compound; symmetry; system; functional; result; lab value
tetragonal ordered Mo₀.₅W₀.₅O₃; P4mm; biaxially strained by -3% in the (001) plane, cell otherwise fixed; DFT-PBEsol; lowest optical phonon at the zone centre (negative if imaginary) -415.0 cm⁻¹; -
tetragonal YSbOS₂; P4/nmm; -; HSE06+D3(BJ); lowest optical phonon at the zone centre (negative if imaginary) -174.5 cm⁻¹; -
tetragonal Rb₂In₂PbSn; P4mm; [001]–[110] shear strain: +5.4%; hybrid DFT (HSE06); lowest optical phonon at the zone centre (negative if imaginary) 30.35 cm⁻¹; -
monoclinic PbMg₂ZnSe₄; Pm; -; SevenNet-l3i5 (machine-learned potential); lowest optical phonon at the zone centre (negative if imaginary) 20.30 cm⁻¹; -
monoclinic Hg₃NBr₃; Pm; in the unit cell of Hg₃NI₃; DFT (r2SCAN); lowest optical phonon at the zone centre (negative if imaginary) 16.13 cm⁻¹; -
tetragonal ZrPdNiSi₂; I4̄m2; -; DFT-PBEsol; lowest optical phonon at the zone centre (negative if imaginary) 114.9 cm⁻¹; -
cubic AgCoP; F4̄3m; -; MACE-MPA-0 (machine-learned potential); lowest optical phonon at the zone centre (negative if imaginary) 148.7 cm⁻¹; -
PbCdSn2Se4; Pmmm; +2.25% shear strain between [100] and [010]; DFT (r2SCAN); lowest optical phonon at the zone centre (negative if imaginary) -51.04 cm⁻¹; -
rhombohedral Hg₃Zn₄Se₇; R3; in the unit cell of Cd₃Zn₄Se₇; DFT (r2SCAN); lowest optical phonon at the zone centre (negative if imaginary) 28.70 cm⁻¹; -
rhombohedral Ga₅B₃P₈; R3m; -; DFT (r2SCAN); "lowest optical phonon at the zone centre (negative if imaginary) 51.59 cm⁻¹; mean lattice thermal conductivity at 300 K 28.63 W/(m K); lattice thermal conductivity across the c axis at 300 K 29.58 W/(m K); lattice thermal conductivity along the c axis at 300 K 26.73 W/(m K); mean lattice thermal conductivity at 300 K with a single isotope of each element 30.08 W/(m K)"; -
KNa2VO4; I-42m; at 7.5 GPa; hybrid DFT (HSE06); lowest optical phonon at the zone centre (negative if imaginary) 148.8 cm⁻¹; -
ZrAgAl; P-6m2; -; AM05; lowest optical phonon at the zone centre (negative if imaginary) 108.3 cm⁻¹; -
tetragonal ordered Rb₁.₅K₀.₅S; P4̄m2; -; DFT (r2SCAN); "lowest optical phonon at the zone centre (negative if imaginary) 54.61 cm⁻¹; mean lattice thermal conductivity at 300 K 1.727 W/(m K); lattice thermal conductivity across the c axis at 300 K 1.774 W/(m K); lattice thermal conductivity along the c axis at 300 K 1.634 W/(m K); mean lattice thermal conductivity at 300 K with a single isotope of each element 1.731 W/(m K)"; -
tetragonal ordered Mg₀.₅Cd₀.₅GeP₂; I4̄; -; PET-OMat-S (machine-learned potential); lowest optical phonon at the zone centre (negative if imaginary) 79.39 cm⁻¹; -
rhombohedral La₂Rh; R3̄m; biaxially strained by -2.4% in the (0001) plane, cell otherwise fixed; hybrid DFT (HSE06); lowest optical phonon at the zone centre (negative if imaginary) 67.48 cm⁻¹; -
Pt3Pd; I4/mmm; -; hybrid DFT (HSE06); lowest optical phonon at the zone centre (negative if imaginary) 66.30 cm⁻¹; -
chalcopyrite CdSnAs₂; I4̄2d; +3% uniaxial deformation along [110]; DFT (LDA); lowest optical phonon at the zone centre (negative if imaginary) 44.43 cm⁻¹; -
trigonal Ge₃SeTe₂; P3m1; biaxially strained by +2.4% in the (0001) plane, cell otherwise fixed; DFT (r2SCAN); lowest optical phonon at the zone centre (negative if imaginary) 41.61 cm⁻¹; -
cubic Y₄O; Pm3̄m; -; vdW-DF3-opt2; lowest optical phonon at the zone centre (negative if imaginary) 142.2 cm⁻¹; -
orthorhombic LaSc₂AlN₄; Pmmm; in the unit cell of YSc₂AlN₄; DFT (r2SCAN); lowest optical phonon at the zone centre (negative if imaginary) -471.4 cm⁻¹; -
monoclinic KSnFI₂; P2₁/m; -3% (001) biaxial strain; SevenNet-l3i5+D3(BJ) (machine-learned potential); lowest optical phonon at the zone centre (negative if imaginary) 22.00 cm⁻¹; -
ZrNb3C3; R3m; at 4.5 GPa; PET-OMat-S (machine-learned potential); lowest optical phonon at the zone centre (negative if imaginary) 87.85 cm⁻¹; -
orthorhombic Mg₄NiRh; Cmmm; -1% (010) biaxial strain; DFT-PBEsol; lowest optical phonon at the zone centre (negative if imaginary) 129.3 cm⁻¹; -
tetragonal BSi₂As; I4̄2d; +1.5% (001) biaxial strain; SOGGA; lowest optical phonon at the zone centre (negative if imaginary) 139.7 cm⁻¹; -
cubic SnTaF₆; Fm3̄m; -; PET-OMat-S (machine-learned potential); lowest optical phonon at the zone centre (negative if imaginary) 33.42 cm⁻¹; -
rhombohedral TlSnBr₃; R3̄; -; rVV10; lowest optical phonon at the zone centre (negative if imaginary) 22.69 cm⁻¹; -
rhombohedral NbTiCN; R3m; at 7.5 GPa; DFT (r2SCAN); lowest optical phonon at the zone centre (negative if imaginary) 182.9 cm⁻¹; -
rhombohedral MgSc₂HfO₆; R3; -; MACE-MPA-0 (machine-learned potential); lowest optical phonon at the zone centre (negative if imaginary) 164.2 cm⁻¹; -
Hg3ZnS2Te2; P3m1; -; DFT-PBEsol; lowest optical phonon at the zone centre (negative if imaginary) 16.08 cm⁻¹; -
monoclinic SrSc₂O₄; C2/m; -; r2SCAN+D3(BJ); lowest optical phonon at the zone centre (negative if imaginary) 60.07 cm⁻¹; -
monoclinic ordered In₀.₅Ga₀.₅P₀.₂₅Sb₀.₇₅; Cm; at 3 GPa; DFT-PBEsol; lowest optical phonon at the zone centre (negative if imaginary) 30.18 cm⁻¹; -
bixbyite Al₂O₃; -; -; DFT (r2SCAN); "lowest optical phonon at the zone centre (negative if imaginary) 246.6 cm⁻¹; mean electronic relative permittivity 3.037; long-wavelength refractive index (mean over directions) 1.743; birefringence (extraordinary less ordinary index) 0.000"; "Al2O3 (corundum, R-3c): size of the birefringence 0.008 (single crystal, visible); Al2O3 (phase not stated): electronic permittivity 3.1 (from n squared); Al2O3 (sapphire, R-3c): refractive index 1.769 (at 589.3 nm, 293 K)"